Simulation summary

crystal	symmetry	case	method	remark	result
SrIrSi	P213	-	DFT-HSE06	-	density of states within about 0.4 eV of the Fermi energy 0.496 states/eV per atom
Cs5P2I	I4/mcm	-	r2SCAN+rVV10	-	heat of formation -0.78 eV/atom
24R-SiC	-	Ni incorporated on the Si sublattice, 3a (0, 0, 0.71)	r2SCAN with HSE06 band edges	-	spectral width of the emission at T = 300 K (h⁺ capture, initial q = -1) 0.36 eV
P42/mnm CoF2(100) on P-43m Cu3TaSe4(110)	-	-	r2SCAN+rVV10 with HSE06 band edges	-	valence band offset (CoF2 relative to Cu3TaSe4) -1.99 eV; conduction band offset (CoF2 relative to Cu3TaSe4) 0.580 eV
Y8C3Te2	P-1	-	DFT-r2SCAN	-	Y 4d orbital occupancy per atom 2.0; C 2p orbital occupancy per atom 3.4; occupied C 2p band center relative to the Fermi level -2.30 eV; Te 5s orbital occupancy per atom 1.6; occupied Te 5s band center relative to the Fermi level -12.47 eV; Te 5p orbital occupancy per atom 4.5
NpCoC2	Amm2	-	DFT-r2SCAN	-	average Np Bader charge 1.72 e; average Co Bader charge 0.19 e; average C Bader charge -0.95 e
Mg3Pd5Ag	P63/mcm	-	DFT-r2SCAN	-	shortest Mg–Pd distance 2.54 angstrom; shortest Ag–Ag bond length 2.72 angstrom; shortest Pd–Pd bond length 2.72 angstrom
rocksalt SrO	Fm-3m	La incorporated on the Sr sublattice, in the growth regime where the defect forms most readily	r2SCAN with HSE06 band edges	further charges may be stable	midgap formation energy -1.64 eV
Ca2YPt7P3	I-4m2	-	DFT-r2SCAN	-	reflectivity at 450 nm 46 %; reflectivity at 550 nm 52 %; reflectivity at 633 nm 53 %; reflectivity at 650 nm 54 %
Sr2FeZrO6	Fm-3m	-	DFT-HSE06	-	magnitude of the largest Fe magnetic moment within atomic spheres 3.51 μ_B; magnitude of the largest O magnetic moment within atomic spheres 0.11 μ_B
MgAl2Se4	R-3m	interstitial H	DD-RSH-CAM	-	(+/-) transition level above the valence band 1.41 eV; (+/-) transition level below the conduction band 1.27 eV
FeNiAu2	P4mm	-	DFT-r2SCAN	-	principal EFG component V_zz at the Fe site 2.08 ×10²¹ V/m²; Fe quadrupolar asymmetry parameter η_Q 0.00; principal EFG component V_zz at the Ni site -1.54 ×10²¹ V/m²; Ni quadrupolar asymmetry parameter η_Q 0.00; magnitude of the Ni quadrupole coupling constant 6.04 MHz; highest zero-field quadrupole resonance frequency of the Ni nuclei 3.02 MHz
Cu2CdSnSe3S	Cm	temperature: 300, mass of: S, mass: 79.0	Boltzmann equation in r2SCAN, with S's mass set to 79	without scattering by electrons	b-axis lattice thermal conductivity at 300 K (BTE, r2SCAN) with the atomic mass of one element changed 4.62 W m⁻¹ K⁻¹; lattice thermal conductivity along the c axis at 300 K (BTE, r2SCAN, one element's mass modified) 4.58 W m⁻¹ K⁻¹
Mn3Ir	Pmmn	-	DFT-r2SCAN	-	elastic modulus c44 61.2 GPa; elastic modulus c55 39.1 GPa; elastic modulus c66 57.7 GPa
CuSbTe	Pnma	(201) surface	DFT-r2SCAN	-	surface energy σ 0.36 J/m2
Sc2ZrZn5	I4/mmm	-	DFT-r2SCAN	-	unscreened plasma energy of the conduction electrons 2.89 eV; minimum unscreened plasma energy over polarizations 2.69 eV; energy of the lowest plasmon mode 14.02 eV; solar absorptance α_s (opaque) 45 %; visible light transmittance of a 10 nm film 24 %; hyperbolic bandwidth 0.00 eV
Sc2SbSe	Pmmn	-	DFT-r2SCAN	-	unscreened plasma energy of the conduction electrons 3.29 eV; minimum unscreened plasma energy over polarizations 2.82 eV; energy of the lowest plasmon mode 17.20 eV; solar absorptance α_s (opaque) 62 %; visible light transmittance of a 10 nm film 40 %; hyperbolic bandwidth 0.00 eV
CuGaSe2	Ibam	-	r2SCAN+D3(BJ)	-	electron effective mass 0.45 m0
Zn7Se6Te	R3m	-	Stillinger-Weber (force field)	without LO-TO splitting	highest phonon wavenumber at q = 0 (without LO–TO splitting) 332 1/cm
ordered RhAsSe0.75S0.25	R3	-	DFT-PBEsol	-	K_0 155 GPa
ScMnGa	Imma	-	DFT-r2SCAN	-	elastic modulus c44 67.2 GPa; elastic modulus c55 65.8 GPa; elastic modulus c66 56.7 GPa
Zr2GaP	R-3m	-	PET-MAD-S 1.6 (machine-learned potential)	-	K_0 113 GPa
Li2AcGaSe3S	Cm	-	PET-OMat-S+D3(BJ) (machine-learned potential)	-	V/N 22.1 Å³/atom
chalcopyrite-type ZnSiP2	-	(101) face, outermost layer a half-occupied layer of P, subsurface Zn, from the bulk band edges	DFT-HSE06	-	E_vac − E_CBM 3.44 eV